DFT results

trigonal SrMgS2O8 (space group P-3m1) was studied in PBEsol, where its unit cell volume (Z = 1) equals 157.1 Å³.
rhombohedral GaLuIn2O6 (space group R3) was studied in PBE+D3, where its volume of the unit cell (hexagonal axes, Z = 3) equals 376.2 Å³.
Within rev-vdW-DF2, tetragonal AuSnBi (space group I4mm) is found to have a volume of the unit cell (Z = 2) of 150.9 Å³.
rhombohedral AgAl4 (space group R-3m) was studied in HSE06, where its volume of the conventional unit cell (hexagonal axes) equals 247.6 Å³ and its number of atoms in the cell equals 15.
rhombohedral Zn3In2O4 (space group R-3m) was studied in r2SCAN, where its cell volume V (hexagonal axes) equals 358.3 Å³ and its number of atoms in the cell equals 27.
Within r²SCAN+rVV10, orthorhombic TaNbO4 (space group Cmmm) is found to have a volume of the conventional unit cell of 140.4 Å³, a number of formula units Z of 2 and a volume per atom of 11.70 Å³.
orthorhombic Zn2(TeO3)Cl2 (space group Pccn) was studied in r²SCAN+rVV10, where its volume of the conventional unit cell (64 atoms) equals 1210 Å³.
orthorhombic HfAu3 (space group Pmmn) was studied in PET-MAD (a learned potential that was trained on r²SCAN), at its own relaxed structure and not DFT's, where its volume of the conventional unit cell (8 atoms) equals 143.9 Å³ and its volume per atom equals 17.99 Å³.
Within LDA, tetragonal S (sulfur) (space group I4/mmm) is found to have a volume of the unit cell (4 atoms) of 81.49 Å³.
monoclinic Y3ONSe2 (space group C2/m) was studied in r2SCAN, where its volume of the conventional unit cell equals 581.8 Å³ and its number of formula units Z equals 4.
tetragonal RaTe3 (space group P-42_1m) was studied in r²SCAN+rVV10, where its cell volume equals 294.7 Å³ and its number of formula units Z equals 2.
Within r2SCAN, cubic TaAl (space group Pm-3m) is found to have a conventional cell volume of 32.97 Å³ and a number of formula units Z of 1.
cubic Co21B6Sb2 (space group Fm-3m) was studied in r2SCAN, where its volume of the unit cell (Z = 4) equals 1158 Å³.
tetragonal SrMgIn2Al (space group I-4m2) was studied in r2SCAN, where its volume of the conventional unit cell (Z = 2) equals 262.8 Å³ and its volume per atom equals 26.28 Å³.
Within PBEsol, cubic Mg3HgSe4 (space group P-43m) is found to have a unit cell volume of 214.4 Å³ and a number of formula units Z of 1.
Within SCAN, SiGeO4 (space group Cmmm) is found to have a volume of the conventional unit cell (12 atoms) of 102.9 Å³.
trigonal Pb3Si3C2 (space group P3m1) was studied in LDA, where its unit cell volume equals 180.3 Å³ and its number of atoms in the cell equals 8.
Within r2SCAN, orthorhombic ReFeP (space group Pnma) is found to have a unit cell volume of 139.4 Å³, a number of formula units Z of 4 and a volume per atom of 11.62 Å³.
tetragonal Ba7PbW8O32 (space group I-4) was studied in B3LYP, where its unit cell volume (96 atoms) equals 1663 Å³ and its volume per atom equals 17.32 Å³.
Within r²SCAN+D3(BJ), rhombohedral Rb4SeTe (space group R-3m) is found to have a unit cell volume (hexagonal axes) of 837.4 Å³ and a number of formula units Z of 3.
MgPd2Al (space group P4/mmm) was studied in HSE06, where its unit cell volume (Z = 1) equals 60.35 Å³.
cubic TaWReRu (space group F-43m) was studied in r2SCAN, where its cell volume equals 248.3 Å³ and its number of atoms in the cell equals 16.
orthorhombic AmICl (space group Pnma) was studied in r²SCAN+rVV10, where its volume of the unit cell (Z = 4) equals 349.1 Å³ and its volume per atom equals 29.09 Å³.
Rb2KCrF6 (space group Fm-3m) was studied in WC, where its cell volume equals 666.5 Å³ and its number of formula units Z equals 4.
VSi (space group P213) was studied in PBEsol, where its volume of the unit cell (Z = 4) equals 103.4 Å³.
Within r2SCAN, orthorhombic BaMg5Al2 (space group Immm) is found to have a unit cell volume of 420.0 Å³, a number of atoms in the cell of 16 and a volume per atom of 26.25 Å³.
Within PBE, MoNbN2 (space group P-6m2) is found to have a unit-cell volume of 41.71 Å³ and a number of formula units Z of 1.
Within r2SCAN, tetragonal LiMnP (space group P4/nmm) is found to have a volume of the unit cell (Z = 2) of 94.62 Å³.
Within PBEsol, tetragonal CoRh3Sn8 (space group P422) is found to have a unit cell volume (12 atoms) of 227.8 Å³.
trigonal GeSi3C3Sn (space group P3m1) was studied in PET-OMat-S (machine-learned potential), where its volume of the unit cell (8 atoms) equals 113.8 Å³.
Within r²SCAN+rVV10, orthorhombic Ga4As2S3 (space group Cmc2_1) is found to have a conventional cell volume (Z = 4) of 808.6 Å³.
α-strontium disilicide was studied in r²SCAN+D3(BJ), where its cell volume (Z = 4) equals 274.8 Å³.